First-principles data

DFT-PBEsol run on LaSCl (lanthanum sulfide chloride) (Pnma) finished: unit-cell volume = 274.5 Å³, number of formula units Z = 4, volume per atom = 22.88 Å³
PET-OMat (a learned potential that was trained on PBE), at its own relaxed structure and not DFT's run on FeB-type lanthanum monosilicide (Pnma) finished: unit-cell volume = 205.2 Å³, number of atoms in the cell = 8
DFT (r2SCAN) run on Pb2Te3Zn (Immm) finished: unit-cell volume (Z = 2) = 372.9 Å³, volume per atom = 31.07 Å³
DFT (r2SCAN) run on GeO4Ti (P2_1/c) finished: unit-cell volume = 118.9 Å³, number of atoms in the cell = 12, volume per atom = 9.907 Å³